DFT results

We ran r²SCAN+rVV10 on NaPrSe2 (#166) and found that its unit cell volume (hexagonal axes, Z = 3) is 328.1 Å³.